Calculated properties

r²SCAN with the coupling to phonons gives Zr8Tc (#148) (spin-orbit: if heavy) a Sommerfeld coefficient γ (r2SCAN, SOC-corrected where applicable) of 67.90 mJ/(mol K²).

r²SCAN with the coupling to phonons predicts that CaAg2Si2 (#139) has a Sommerfeld coefficient γ (r2SCAN, SOC-corrected where applicable) of 3.85 mJ/(mol K²).

r²SCAN with the coupling to phonons gives Ho4BS3 (Cmmm) a Sommerfeld coefficient γ (r2SCAN, SOC-corrected where applicable) of 5.54 mJ/(mol K²).

Eliashberg theory (on r²SCAN's linear response, with PBEsol's spin-orbit correction) predicts that Sc2Hf3N4 (#164) has a Sommerfeld coefficient γ (r2SCAN, SOC-corrected where applicable) of 9.49 mJ/(mol K²), a T_c (anisotropic Eliashberg, r2SCAN, any SOC correction included) of 0.9 K, an electron-phonon coupling strength of 0.44, a superconducting T_c within the isotropic approximation to Eliashberg theory of 0.8 K, a clean-limit London penetration depth (r2SCAN, with any spin-orbit correction) of 78 nm and an intrinsic coherence length ξ_0 (r²SCAN, SOC-corrected where applicable) of 474 nm.

Eliashberg theory (on r²SCAN's linear response, with PBEsol's spin-orbit correction) gives Sc5GaTe4 (#87) a Sommerfeld coefficient γ (r2SCAN, SOC-corrected where applicable) of 12.95 mJ/(mol K²), a T_c (anisotropic Eliashberg, r2SCAN, any SOC correction included) of 0.0 K, an electron-phonon mass enhancement parameter λ at the r2SCAN level, after any spin-orbit coupling correction of 0.26, a r2SCAN superconducting transition temperature from isotropic Eliashberg theory including any spin-orbit correction of 0.0 K, a twice the first moment of the Eliashberg function α²F(ω) of 89.4 meV² and a r2SCAN logarithmically averaged phonon energy ħω_log, with the spin-orbit coupling correction if any of 15.6 meV.

r²SCAN with the coupling to phonons gives Sc3SiS2 (#71) a Sommerfeld coefficient γ (r2SCAN, SOC-corrected where applicable) of 4.98 mJ/(mol K²).

Eliashberg theory (on r²SCAN's linear response, with PBEsol's spin-orbit correction) predicts that Sc5GeTe4 (#87) has a Sommerfeld coefficient γ (r2SCAN, SOC-corrected where applicable) of 21.53 mJ/(mol K²), a T_c (anisotropic Eliashberg, r2SCAN, any SOC correction included) of 0.1 K, an electron-phonon mass enhancement parameter λ at the r2SCAN level, after any spin-orbit coupling correction of 0.34, a r2SCAN superconducting transition temperature from isotropic Eliashberg theory including any spin-orbit correction of 0.0 K, a twice the first moment of the Eliashberg function α²F(ω) of 115 meV² and a r2SCAN logarithmically averaged phonon energy ħω_log, with the spin-orbit coupling correction if any of 15.1 meV.